Simulation summary

r2SCAN meta-GGA predicts that triclinic Na$_2$Pd$_2$O$_3$ (P$\bar{1}$) has an energy above competing phases of 37 meV/atom. rev-vdW-DF2 gives trigonal Tl$_2$SnP$_2$S$_6$ (P$\bar{3}$) an energy above competing phases of 38 meV/atom. DFT (PBE) gives trigonal Pu$_7$Mg$_5$B$_6$ (P31m) an energy above competing phases of 24 meV/atom and a states at Fermi level of 1.45 per eV per atom. r2SCAN+rVV10 predicts that monoclinic PbThF$_6$ (Pc) has an energy above competing phases of -41 meV/atom. r2SCAN meta-GGA gives orthorhombic Li$_7$Mn$_5$As$_6$ (C222) an energy above competing phases of 30 meV/atom and a states at Fermi level of 0.21 per eV per atom. r2SCAN meta-GGA gives hexagonal Ru$_5$B$_7$ (P$\bar{6}$m2) an energy above competing phases of 16 meV/atom, a cohesive energy of 6.58 eV/atom and a states at Fermi level of 0.22 per eV per atom. r2SCAN+rVV10 gives tetragonal ThSe (P4/nmm) an energy above competing phases of -75 meV/atom and a states at Fermi level of 0.63 per eV per atom. r2SCAN meta-GGA predicts that orthorhombic RbAuTe (Pmma) has an energy above competing phases of -66 meV/atom. r2SCAN meta-GGA predicts that rhombohedral Na$_3$TlF$_6$ (R3) has an energy above competing phases of 3 meV/atom. r2SCAN+U predicts that monoclinic La$_2$CoMnO$_6$ has an energy above competing phases of 6 meV/atom. r2SCAN meta-GGA gives SnFeBa₂O₆ (I4mm, no. 107) an energy above competing phases of 57 meV/atom. r2SCAN meta-GGA gives trigonal LiThCu$_2$P$_2$ (P$\bar{3}$m1) an energy above competing phases of 58 meV/atom and a states at Fermi level of 0.34 per eV per atom.